YAg3Al2 (P6/mmm, hexagonal) by the learned potential PET-MAD, at its own relaxed structure and not DFT's → volume V after geometry optimisation with a machine-learned force field 19.28 Å3/atom, MLFF-predicted E_form after MLFF relaxation -0.251 eV atom⁻¹, energy relative to competing phases from a machine-learning potential at its own optimized geometries 85 meV atom⁻¹
Sr2ZnGaS (R3m) by the learned potential PET-MAD, at its own relaxed structure and not DFT's → volume V after geometry optimisation with a machine-learned force field 26.37 Å3/atom, MLFF-predicted E_form after MLFF relaxation -1.201 eV atom⁻¹, energy relative to competing phases from a machine-learning potential at its own optimized geometries 58 meV atom⁻¹